DFT results

| crystal | space group | system | method | result |
|---|---|---|---|---|
| VCuPd2 | F222, no. 22 | - | PBEsol+DMFT | largest lasting moment of a d shell in the paramagnet 1.613 μB; largest instantaneous moment of a d shell 2.443 μB; mass enhancement of the quasiparticles 2.586 |
| CrFeCoPb | F-43m, no. 216 | - | PBEsol+DMFT | largest lasting moment of a d shell in the paramagnet 3.423 μB; largest instantaneous moment of a d shell 3.692 μB |
| FeV2S6 | C2/m, no. 12 | - | PBEsol+DMFT | largest lasting moment of a d shell in the paramagnet 0.274 μB; largest instantaneous moment of a d shell 1.766 μB; mass enhancement of the quasiparticles 1.227 |
| Li2MnSnSe4 | I-4, no. 82 | under biaxial strain of +3% in the (110) plane | PBEsol+DMFT | largest lasting moment of a d shell in the paramagnet 4.804 μB; largest instantaneous moment of a d shell 4.825 μB |